When Te substituting for As in Mg2Si2P3As in C2 (1 in 8) is calculated with HSE06, the substitution energy is 1.25 eV. We ran PBEsol on ordered In0.8Al0.2Sb in R3m, no. 160 and found that its volume is 33.5 Å³/atom.